Task: estimate the DFT-HSE06 result for calcium tellurite (CaTeO$_{3}$) (#4).
Answer: cell volume V (30 atoms) 530.4 Å³

Task: estimate the MEAM (force field) result for MoPd$_{3}$ (#139).
Answer: volume of the conventional unit cell (8 atoms) 118.8 Å³

Q: What does PET-OMat-S (machine-learned potential) give for cubic GeTe (Fm-3m)?
A: The conventional cell volume is 216.0 Å³, the number of atoms in the cell is 8 and the volume per atom is 27.00 Å³.

Q: What does PET-OMAD-S (machine-learned potential) give for Sn$_{3}$Al (#123)?
A: The unit cell volume is 95.48 Å³ and the number of formula units Z is 1.

Q: What does DFT-PBE give for ZrTiSi$_{2}$ (#26)?
A: The cell volume V is 131.5 Å³ and the number of atoms in the cell is 8.

Task: estimate the DFT-r2SCAN result for BaNdInO$_{4}$ (#14).
Answer: cell volume (28 atoms) 448.0 Å³

Task: estimate the r2SCAN+rVV10 result for Sc$_{2}$GaC (#194).
Answer: unit cell volume 136.6 Å³, number of atoms in the cell 8 and volume per atom 17.08 Å³

Q: What does DFT-r2SCAN give for LiBeP (P-6m2)?
A: The unit cell volume (3 atoms) is 44.44 Å³.

Task: estimate the DFT-PBEsol result for SnGeO$_{4}$ (#65).
Answer: cell volume V (12 atoms) 129.3 Å³ and volume per atom 10.78 Å³

Task: estimate the MACE-MPA-0+D3(BJ) (machine-learned potential) result for In$_{3}$Ga$_{2}$SbAs$_{4}$ (#8).
Answer: unit cell volume 548.0 Å³ and number of atoms in the cell 20

Task: estimate the r2SCAN+rVV10 result for nickel phosphorus triselenide (NiPSe$_{3}$) (#12).
Answer: cell volume V 429.6 Å³ and number of atoms in the cell 20

Q: What does DFT-PBEsol give for Sn$_{3}$HfO$_{8}$ (#47)?
A: The unit-cell volume (12 atoms) is 147.2 Å³.